Compound & Symmetry & Theory & Remark & Net moment [μB/formula unit] \\
\hline
La2CoNiO6 & R-3, No. 148 & PBE+U & - & 3.0 \\
Sr3SiO5 & I4/mcm, No. 140 & r2SCAN meta-GGA & - & 0.00 \\
Mg8AlO & P3m1, No. 156 & r2SCAN meta-GGA & - & 0.00 \\
Ni5RuRh6 & Cmmm, No. 65 & r2SCAN meta-GGA & - & 8.09 \\
CsFeCl4 & Ama2, No. 40 & r2SCAN+U+rVV10 & - & 0.00 \\
Fe6PtPd & Fm-3m, No. 225 & DFT (PBEsol) & another spin order may be lower & 16.5 \\
Cu2BeSiTe4 & I-42m, No. 121 & r2SCAN meta-GGA & - & 0.00 \\
Tl3V2Cl9 & Cm, No. 8 & r2SCAN+U+rVV10 & - & 2.00 \\
MgMnO2 & C2/m & HSEsol & - & 0.00 \\
K2PbCr2O8 & R-3m, No. 166 & r2SCAN meta-GGA & - & 0.00 \\
BaAgTiRuO6 & F-43m, No. 216 & HSE06 hybrid DFT & - & 0.00 \\
CoP3 & Im-3 & DFT (PBE) & - & 0.00 \\
TlScTe2 & R-3m & r2SCAN meta-GGA & - & 0.00 \\
ScBeCH & P63mc, No. 186 & r2SCAN meta-GGA & - & 0.00 \\
Fe5Pt2 & I4/mmm, No. 139 & r2SCAN meta-GGA & the magnetic order is undecided & 0.00 \\
NbV3Te8 & R-3m, No. 166 & r2SCAN+rVV10 & another spin order may be lower & 4.30 \\